Calculated properties

Compound & Space group & System & Method & Remark & Result \\
\hline
amorphous silicon aluminum oxynitride (Al/(Si+Al) = 0.22, N/(N+O) = 0.7) & - & - & r2SCAN with HSE06's shift & a learned potential made the glass & theoretical Tauc band gap 4.751 eV; n at 633 nm 1.891 \\
Zn3InGaO6 & R3m & electrons & HSE06 with spin–orbit coupling & - & S at carrier concentration 1e+18 cm⁻³ and T = 300 K -317 μV K⁻¹; S at carrier concentration 1e+19 cm⁻³ and T = 300 K -139 μV K⁻¹; S at carrier concentration 1e+20 cm⁻³ and T = 300 K -36 μV K⁻¹ \\
PrSmS$_3$ & No. 62 & - & HSE06 hybrid DFT & 4f levels left out & theoretical direct band gap 1.50 eV \\
Pd$_2$Ni$_6$N & No. 225 & (1 1 1) facet, film thickness 16.9 Å & r2SCAN+rVV10 & - & electron work function 5.3 eV \\
BaBe$_2$AsP & No. 107 & - & r2SCAN shifted to the HSE06 gap & - & real part of the refractive index at 589 nm with the electric field perpendicular to c 3.11; refractive index for 589 nm light polarised parallel to the c-axis 3.44 \\
Pu$_2$I$_2$Cl$_3$ & No. 12 & - & r2SCAN+rVV10 shifted to the HSE06 gap & - & theoretical blueshift of the absorption onset from the bandgap 0.00 eV \\
tetragonal diplatinum silicide (112) on cubic cadmium telluride (110) & - & - & r2SCAN+rVV10 & this method failed a lab check: work of separation & ideal work of separation 1.09 J m-2 \\
EuRh$_2$Ge$_2$ & No. 139 & (1 0 0) facet, film thickness 4.1 Å & r2SCAN meta-GGA & - & spin polarization P close to the Fermi level 44.52 %; highest spin moment of any atom 6.862 μB \\
ScZnSi & Pnma & - & r2SCAN meta-GGA & - & unscreened Drude ħω_p 3.16 eV; smallest principal Drude plasma energy ħω_p 2.94 eV; lowest-energy plasmon 15.74 eV; solar absorptance α$_s$ (opaque) 47 %; T$_{lum}$ (film thickness 10 nm) 26 %; spectral extent of optical hyperbolicity 0.00 eV \\
Ca2MgNpN4 & I4/mmm & - & r2SCAN meta-GGA & - & absolute value of the spin moment μ$_S$ at the Np site (SOC included) 0.98 μB \\
Ca$_5$Pd$_2$Sb & No. 140 & - & r2SCAN meta-GGA & - & CIE L* 68; a* 3; b* value 2; CIELAB chroma 3 \\
Ba$_4$Ta$_2$O$_9$ & No. 176 & La on the Ba site, Wyckoff 2b, (x, y, z) = (0, 0, 0) & r2SCAN with HSE06 band edges & further charges may be stable & number of unpaired electrons in the +1 charge state 0.00; number of unpaired electrons in the 0 charge state 1 \\
ZrNiCd & No. 63 & - & r2SCAN meta-GGA & - & Im ε$_{inter}$ at ħω = 3 eV 15; Im ε$_{inter}$ at ħω = 5 eV 6.2 \\
TlSbP$_2$S$_6$ & No. 4 & - & r2SCAN+rVV10 & - & per-atom electron population of the occupied P(3p) states 2.9; per-atom electron population of the occupied S(3p) states 4.5; S 3p-band center vs. VBM (occupied states) -2.51 eV \\
β-tridymite SiO$_2$ & No. 194 & valence-band holes & HSE06 with spin–orbit coupling & - & S at carrier concentration 1e+18 cm⁻³ and T = 900 K 841 μV K⁻¹; S at carrier concentration 1e+19 cm⁻³ and T = 900 K 643 μV K⁻¹; S at carrier concentration 1e+20 cm⁻³ and T = 900 K 444 μV K⁻¹; S at carrier concentration 1e+21 cm⁻³ and T = 900 K 245 μV K⁻¹ \\
YNi$_2$In$_2$ & No. 129 & - & r2SCAN meta-GGA & - & g(E$_F$) 0.69 per eV per atom \\